Calculated properties

crystal & symmetry & functional & result \\
\hline
trigonal ordered K$_{0.5}$Li$_{1.5}$S & P$\bar{3}$m1 & r²SCAN & mass density 1.89 g/cm^3; decomposition energy (negative if stable) 47 meV per atom; E$_{coh}$ 3.33 eV atom⁻¹ \\
melt-quenched amorphous Ge$_5$Te$_{59}$Se$_{36}$ & - & r²SCAN+rVV10 & ρ 5.233 g/cm^3; mean number of nearest neighbours 2.276; mean bond distance 2.651 Å; energy of formation from the elements 0.065 eV atom⁻¹ \\
tetragonal LaVO$_4$ & I4$_1$/a & r²SCAN+rVV10 & mass density 5.27 g/cm^3; decomposition energy (negative if stable) -164 meV per atom; E$_{coh}$ 6.74 eV atom⁻¹ \\
monoclinic Nb$_2$VC$_2$ & C2/m & r²SCAN & mass density 7.13 g/cm^3; decomposition energy (negative if stable) 68 meV per atom; E$_{coh}$ 7.13 eV atom⁻¹; DOS at E$_F$ 0.43 per eV per atom \\